DFT results

Formula	Symmetry	Case	Theory	Remark	Result
KLi₂CuI₄	I4̄2m	-	r2SCAN+rVV10	-	EFG V_zz (I) -12.2 ×10²¹ V/m²; I-site field-gradient asymmetry parameter 0.41; abs(C_Q) for I 202 MHz; highest-frequency I NQR line 58.8 MHz
LaCuO3	R-3c	-0.5% biaxial strain in the (10-10) plane	r²SCAN	-	lowest optical-branch frequency at the BZ center (negative for an imaginary mode) 59.02 cm^-1
Ta₂CrRu	P4/mmm	-	r²SCAN	-	incompressibility 257 GPa
WCoRu	Ima2	-	r²SCAN	-	on-site magnetic moment m_W -0.06 μ_B; on-site magnetic moment m_Co 0.45 μ_B; on-site magnetic moment m_Ru 0.14 μ_B
Mg₃Ag₂Ga₄	C2/m	-	r²SCAN	-	mean Bader effective charge Q_B of Mg 1.58 e; mean Bader effective charge Q_B of Ag -1.10 e; mean Bader effective charge Q_B of Ga -0.63 e
Ca₉In₄N	I4/m	-	r²SCAN	-	elastic stiffness constant C16 -0.2 GPa
Hf₂WIn	P4/mmm	-	PET-OMat-S (machine-learned potential)	-	lowest optical-branch frequency at the BZ center (negative for an imaginary mode) 90.35 cm^-1
PdPtSe₄	P2/m	-	r2SCAN+rVV10	-	shear modulus G 31.0 GPa; Young's modulus 78.7 GPa; Poisson's coefficient ν 0.27; mass per unit volume 8.41 g cm⁻³; incompressibility K 41.9 GPa; A_U 3.6
WCr₂Ga	P4/mmm	-	r²SCAN	-	absolute local spin moment on W including SOC 0.70 μ_B; absolute local spin moment on Cr including SOC 1.86 μ_B; total spin moment M_spin with spin–orbit coupling (SOC) 2.88 μB per formula unit
Ba₃Pd₄Bi₂	C2/m	-	r2SCAN+rVV10	-	shear modulus G 19.4 GPa; Young's modulus 52.2 GPa; Poisson's coefficient ν 0.34; mass per unit volume 8.36 g cm⁻³; incompressibility K 54.5 GPa; A_U 1.6
LuBi₃O₆	R3̄	-	r²SCAN	-	ΔE_hull 67 meV/atom; energy of cohesion 4.68 eV per atom; mass per unit volume 8.83 g cm⁻³; spin-orbit-corrected formation energy per atom -1.727 eV per atom
Eu₃Pd₂	R3̄	-	r²SCAN	-	elastic stiffness constant C11 62.1 GPa; elastic stiffness constant C12 26.9 GPa; elastic stiffness constant C13 27.9 GPa; elastic stiffness constant C33 64.7 GPa; elastic stiffness constant C44 16.1 GPa; elastic stiffness constant C14 -2.3 GPa
In₂Ga₂S₃Te	P3m1	neutral In monovacancy (site 1 of 2), 32 atoms/cell	HSE06+D3(BJ)	doubtful	cell spin magnetic moment 1 μ_B
DyMn6Ge6	P6/mmm	-	r²SCAN	-	max. spin moment in a sphere (excl. 4f moments) 2.45 μ_B; E(best non-AM order) − E(best AM order) -171 meV per magnetic atom
Ba2SrV2O8	R-3m	-	r²SCAN	-	shear modulus G 33.9 GPa; Young's modulus 89.4 GPa; Poisson's coefficient ν 0.32; mass per unit volume 4.91 g cm⁻³; incompressibility K 79.8 GPa; A_U 0.23
ordered Cd₀.₂Zn₀.₈Se	R3m	Se-on-Cd antisite, in the growth regime where the defect forms most readily	r2SCAN with HSE06 band edges	-	formation energy for E_F in the middle of the band gap 1.23 eV
In₄Te	I4/m	-	r2SCAN+rVV10	-	mass per unit volume 7.10 g cm⁻³; energy above the lowest-energy combination of other phases 104 meV/atom; energy of cohesion 2.69 eV per atom; density of states at the Fermi energy 0.38 per eV per atom
AgZn8Ga6	R-3	-	r²SCAN	-	CIELAB lightness L* 94; a* (CIELAB colour) 0.00; CIELAB yellow-blue coordinate b* 0.00; C* (CIELAB color) 0.00
hexagonal Pd₂Si(101̄0)/hexagonal PdTe(101̄1) stack	-	-	r2SCAN+rVV10	-	ideal work of separation (W_sep) 1.97 J/m^2; closest atomic contact across the interface 2.33 angstrom; Φ(Pd₂Si) − Φ(PdTe) 0.00372 eV
Y5TeSe4	C2/m	-	r2SCAN+rVV10	-	shear modulus G 35.2 GPa; Young's modulus 92.4 GPa; Poisson's coefficient ν 0.31; mass per unit volume 5.98 g cm⁻³; incompressibility K 81.6 GPa; A_U 4.2
Ag₂HgSiSe₃S(111̄) slab	Cm	-	r²SCAN	perhaps lowered by a distortion	specific surface energy 0.28 J/m^2
Sc₄In₃N₇	R3m	-	GGA-PBEsol	-	lowest optical-branch frequency at the BZ center (negative for an imaginary mode) 65.76 cm^-1; relative permittivity ε_r (electronic contribution, averaged over directions) 9.848; average κ_L at 300 K 9.037 W/m-K; lattice thermal conductivity perpendicular to the c axis at 300 K 10.34 W/m-K; Tr(κ_L)/3 at 300 K with zero isotopic mass variance 9.044 W/m-K; n_∞ (orientational average) 3.138
Ca2TiPd3Sb4	P-4m2	-	r²SCAN	-	mean density of states in a window of roughly ±0.4 eV centred on E_F 0.387 states/eV per atom; spin polarization near the Fermi level 23.51 %; largest local spin magnetic moment μ_spin 0.573 μ_B
HfZr₂C₃	P3̄m1	-	the Boltzmann equation for a metal (r2SCAN, scaled by Ziman's formula, with PBEsol's spin-orbit correction)	-	ρ_ph(77 K) from Ziman's formula (r2SCAN, with any SOC correction) 0.93 μΩ·cm
Ga₃P₂As	C2/m	neutral Ga monovacancy (next to 1 Ga and 3 P), 36 atoms/cell	HSE	doubtful: a missing or small moment may come from starting with too little spin, or none	cell spin magnetic moment 0.000 μ_B; largest local spin magnetic moment μ_spin 0.000 μ_B
Hf₂TiS₆	C2/m	Hf self-interstitial, in the growth regime where the defect forms most readily	r2SCAN+rVV10 with HSE06 band edges	further charges may be stable	formation energy for E_F in the middle of the band gap -2.36 eV
Ca₁₂MgZn₆	Im3̄	-	r²SCAN	-	imaginary part of the interband dielectric function at 3 eV 2.5; imaginary part of the interband dielectric function at 5 eV 3.1
Cu₃Mo₂O₉	P1̄	neutral Mo monovacancy, Wyckoff position 2i (0.44, 0.33, 0.29), Mo-rich limit	r²SCAN	-	ΔE_f without atomic relaxation 16.26 eV; change in net magnetic moment 0.0 μ_B
YAG (Y₃Al₅O₁₂)	Ia3̄d	-	r²SCAN	-	CBM effective mass 1.10 m_0
AgZn₅Al	C2/c	-	r²SCAN	-	unscreened Drude plasma energy 6.16 eV; minimum Drude plasma frequency over polarization directions 5.99 eV; lowest plasmon energy 11.88 eV; plasmonic figure of merit −ε′/ε″ at 633 nm 0.49; solar absorptance at zero transmittance 25 %; light transmittance τ_v of a 10 nm layer 9 %
RaPb₂(CO₃)₂F₂	R3̄m	-	HSE	-	calculated energy gap 5.40 eV
RbKSn2As2	P3m1	-	r2SCAN+rVV10	-	calculated smallest direct band-gap energy E_g,dir 0.68 eV; bandgap calculated with spin–orbit coupling (SOC) 0.61 eV